At the HSE06 with spin–orbit coupling level, p-type carriers in SrAg2SnSe2S2 (space group C2) shows a peak relaxation-time-normalized power factor at 300 K of 3.0 ×10¹⁰ W/(m K² s), a peak relaxation-time-normalized power factor at 600 K of 8.1 ×10¹⁰ W/(m K² s) and a peak relaxation-time-normalized power factor at 900 K of 15 ×10¹⁰ W/(m K² s).
At the MS1 level, Al2PSb (space group I-42d) (uniaxially strained by -2.4% along [100]) shows a m_e* of 0.34 m_0.